Simulation summary

Within r2SCAN meta-GGA, tantalum nickel platinum telluride (TaNi$_4$PtTe$_2$) (space group I4/mmm) is found to have a unit cell volume of 284.6 Å³ and a number of formula units Z of 2.
Within MS2, BaTiO3 (space group Amm2) is found to have a unit cell volume (Z = 2) of 128.3 Å³ and a volume per atom of 12.83 Å³.